| Formula | Space group | Method | Average volume per atom [Å³ per atom] |
|---|---|---|---|
| orthorhombic GeTi3C3Sn | Amm2 | HISS | 15.8 |